Calculated properties

At the GGA-PBE level, AgCNi3 [Pm-3m] shows a unit cell volume (5 atoms) of 56.51 Å³ and a volume per atom of 11.30 Å³. According to r²SCAN, CuHg2GaSe3S [P1] has a volume of the conventional unit cell of 196.5 Å³ and a number of formula units Z of 1. According to GGA-PBEsol, Sc3RhPd2Ga3 [P-62m] has a conventional cell volume (9 atoms) of 149.2 Å³ and a volume per atom of 16.57 Å³. According to r²SCAN, In4PBi3 [P-43m] has a unit cell volume of 279.6 Å³ and a number of atoms in the cell of 8. At the r²SCAN level, Na6MoN4 [P63mc] shows a cell volume of 320.1 Å³ and a number of atoms in the cell of 22. According to r²SCAN+rVV10, Ta4NbSe10 [R3m] has a unit cell volume (hexagonal axes) of 1008 Å³ and a number of atoms in the cell of 45. At the r²SCAN+SOC level, CaLaAgCu [F-43m] shows a unit cell volume (Z = 4) of 396.5 Å³. According to EAM (force field), PtAl3 [P4/mmm] has a conventional cell volume of 62.40 Å³, a number of atoms in the cell of 4 and a volume per atom of 15.60 Å³. At the GGA-PBEsol level, MnFe3 [Pm-3m] (remark: doubtful) shows a volume of the unit cell of 39.89 Å³, a number of formula units Z of 1 and a volume per atom of 9.973 Å³. At the GFN1-xTB (tight binding) level, Ge4SnC3 [P3m1] shows a volume of the conventional unit cell (8 atoms) of 127.9 Å³. According to GGA-PBEsol, InAl7As8 [Pmm2] has a conventional cell volume of 376.3 Å³ and a number of atoms in the cell of 16. At the r²SCAN+D3(BJ) level, Nb2ZrSe4Te2 [P-3m1] shows a unit cell volume of 223.1 Å³, a number of formula units Z of 1 and a volume per atom of 24.78 Å³. According to r²SCAN+D4, CuBS [R3m] has a cell volume (hexagonal axes, 9 atoms) of 118.1 Å³. At the GGA-PBEsol level, Ni6In2SnSb [P-6m2] shows a volume of the conventional unit cell of 151.8 Å³ and a number of formula units Z of 1. According to r²SCAN, NaCeClF4 [C2/m] has a volume of the conventional unit cell of 507.1 Å³ and a number of formula units Z of 4. According to r²SCAN, Y2RuSn2 [C2/m] has a unit cell volume (Z = 4) of 483.6 Å³ and a volume per atom of 24.18 Å³. At the r²SCAN level, MgHgBe2Te4 [P3m1] shows a unit cell volume of 226.6 Å³, a number of formula units Z of 1 and a volume per atom of 28.32 Å³. According to GFN1-xTB (tight binding), Ga4N3P [P-6m2] has a volume of the conventional unit cell of 151.1 Å³ and a number of formula units Z of 1. According to AM05, B2 CuPd [Pm-3m] has a unit-cell volume (2 atoms) of 25.66 Å³. According to GGA-PBE, GeBiSbSe4 [I-4m2] has a unit-cell volume of 384.0 Å³ and a number of formula units Z of 2. According to LDA, In4GaN5 [R3m] has a unit cell volume (hexagonal axes) of 434.6 Å³ and a number of formula units Z of 3. According to SevenNet-l3i5 (machine-learned potential), SrHfPb2O6 [P4mm] has a unit cell volume of 154.6 Å³ and a number of formula units Z of 1. At the MACE-MPA-0 (machine-learned potential) level, HfSnS4 [Cmmm] shows a unit-cell volume (Z = 2) of 275.8 Å³ and a volume per atom of 22.98 Å³. At the HSE level, La2AlGa [Pm] shows a unit cell volume of 116.4 Å³ and a number of formula units Z of 1.